Computed values

According to r2SCAN+U, Fe<sub>3</sub>O<sub>24</sub>P<sub>6</sub>V [No. 146] has an O 2p PDOS per atom integrated over occupied states of 4.9 and an E<sub>F</sub>-referenced center of mass of the occupied O 2p partial DOS of -2.93 eV.
At the r2SCAN+rVV10 level, C7H5N3O2 [P-1] shows a theoretical E<sub>gap</sub> of 2.75 eV.